DFT results

[r2SCAN with HSE06 band edges] V3Rh on a Cd2SeTe(001) substrate (remark: this method failed its lab check): n-type SBH = 0.13 eV, p-type SBH = 0.97 eV
[r2SCAN+rVV10 with HSE06 band edges] orthorhombic calcium zirconate (010) covered by hexagonal tungsten mononitride (10-12) (remark: this method failed a lab check: a barrier's change between two metals on one substrate): n-type SBH = 1.67 eV, p-type SBH = 3.97 eV
[r2SCAN with hybrid band edges] a-Y0.6La0.4O1.5/gallium nitride gate stack (remark: a learned potential made the glass; this method failed a lab check: barrier for electrons): conduction-band offset ΔE_c (insulator minus the semiconductor) = 1.55 eV
[r2SCAN with hybrid band edges] a-Ti0.8Nb0.2O2.1/4H-SiC gate stack (remark: a learned potential made the glass; this method failed a lab check: barrier for electrons): conduction-band offset ΔE_c (insulator minus the semiconductor) = -0.322 eV
[r2SCAN+rVV10 with HSE06 band edges] palladium(111)/cadmium fluoride (111) stack: n-type SBH = 1.11 eV
[r2SCAN+rVV10 with HSE06 band edges] antiperovskite Na3OCl(100) covered by marcasite-type nickel diantimonide (010), fit 4 (remark: this method failed a lab check: a barrier's change between two metals on one substrate): n-type SBH = 1.31 eV, p-type SBH = 2.35 eV
[r2SCAN+rVV10 with HSE06 band edges] P6/mmm YSi2(10-10) on Fm-3m CaS(100) (remark: this method failed a lab check: a barrier's change between two metals on one substrate): n-type SBH = 0.928 eV, p-type SBH = 2.47 eV
[r2SCAN+rVV10 with HSE06 band edges] rhombohedral calcium carbonate (0001) covered by rhombohedral antimony(0001) (remark: this method failed a lab check: a barrier's change between two metals on one substrate): n-type SBH = 3.77 eV, p-type SBH = 3.36 eV
[r2SCAN with HSE06 band edges] PtGa2 on a boron arsenide (001) substrate (remark: this method failed a lab check: a barrier's change between two contacts on one III–V crystal; this method failed a lab check: a barrier's change between two nitrides or other such compounds on Si or Ge): n-type SBH = 1.38 eV, p-type SBH = 0.38 eV
[r2SCAN+rVV10 with HSE06 band edges] hexagonal aluminum nitride (10-10) covered by cubic vanadium dihydride (111) (remark: this method failed a lab check: a barrier's change between two metals on one substrate): n-type SBH = 2.77 eV, p-type SBH = 2.88 eV
[r2SCAN with HSE06 band edges] holmium on a gallium antimonide (110) substrate (remark: this method failed a lab check: a barrier's change between two contacts on one III–V crystal; this method failed a lab check: a barrier's change between two nitrides or other such compounds on Si or Ge; 4f levels left out): n-type SBH = 0.265 eV, p-type SBH = 0.272 eV